RbCrSn2Cl8 (space group P-1) by r2SCAN+U+rVV10 => average chromium spin moment with its induced spin polarisation included 3 μ_B
CuCoAs$_{2}$O$_{7}$ (space group No. 1) by r2SCAN+U (remark: Some of its fitted couplings may be false, so none of these values can be relied on) => average copper spin moment with its induced spin polarisation included 1 μ_B, average cobalt spin moment with its induced spin polarisation included 3 μ_B
Y2RuO6 (space group P21/c) by DFT-r2SCAN => average ruthenium spin moment with its induced spin polarisation included 2 μ_B
V$_{4}$Cr$_{3}$Fe (space group No. 123) by DFT-r2SCAN => average vanadium spin moment with its induced spin polarisation included 1.4 μ_B, average iron spin moment with its induced spin polarisation included 1.74 μ_B
VBr3 (space group P-1) by r2SCAN+U+rVV10 => average vanadium spin moment with its induced spin polarisation included 2 μ_B
YMnRuP2 (space group I-4m2) by DFT-r2SCAN => average manganese spin moment with its induced spin polarisation included 3.44 μ_B
Sr4Fe3RuO12 (space group P4/mmm) by DFT-r2SCAN => average ruthenium spin moment with its induced spin polarisation included 2.58 μ_B
CrF$_{3}$ (space group No. 12) by r2SCAN+U+rVV10 => average chromium spin moment with its induced spin polarisation included 3 μ_B
cubic double perovskite Sr$_{2}$NiWO$_{6}$ by r2SCAN+U => average nickel spin moment with its induced spin polarisation included 2 μ_B
Ca2OsIO6 (space group C2/m) by DFT-r2SCAN => average osmium spin moment with its induced spin polarisation included 1 μ_B
YHfIrO$_{6}$ (space group No. 163) by DFT-r2SCAN => average iridium spin moment with its induced spin polarisation included 1.93 μ_B
Hf3Mn2Au (space group P4/mmm) by DFT-r2SCAN => average manganese spin moment with its induced spin polarisation included 2.06 μ_B
Ca$_{2}$BiCrO$_{6}$ (space group No. 36) by r2SCAN+U => average chromium spin moment with its induced spin polarisation included 1 μ_B
In2CrSbO8 (space group Cmmm) by r2SCAN+U => average chromium spin moment with its induced spin polarisation included 1 μ_B
Ba$_{2}$BiMgO$_{6}$ (space group No. 225) by DFT-r2SCAN => average oxygen spin moment with its induced spin polarisation included 0.17 μ_B
MgVF$_{4}$ (space group No. 65) by r2SCAN+U => average vanadium spin moment with its induced spin polarisation included 3 μ_B
Ca2RhSnO6 (calcium rhodium tin oxide) (space group No. 14) by DFT-r2SCAN => average rhodium spin moment with its induced spin polarisation included 1 μ_B
Bi$_{2}$CuIrO$_{8}$ (space group No. 65) by DFT-r2SCAN => average copper spin moment with its induced spin polarisation included 0.67 μ_B, average iridium spin moment with its induced spin polarisation included 1.42 μ_B
TlVAsI$_{6}$ (space group No. 149) by r2SCAN+U+rVV10 => average vanadium spin moment with its induced spin polarisation included 3 μ_B
Y$_{6}$IrO$_{12}$ (space group No. 148) by DFT-r2SCAN => average iridium spin moment with its induced spin polarisation included 3 μ_B
Hf$_{2}$Co$_{2}$Ga (space group No. 71) by DFT-r2SCAN => average cobalt spin moment with its induced spin polarisation included 0.78 μ_B
NiAuF5 (space group C2/c) by r2SCAN+U => average nickel spin moment with its induced spin polarisation included 2 μ_B
TlRu(SO4)2 (space group R-3) by DFT-r2SCAN => average ruthenium spin moment with its induced spin polarisation included 1 μ_B
CaCr(PO4)2 (space group C2/m) by r2SCAN+U => average chromium spin moment with its induced spin polarisation included 2 μ_B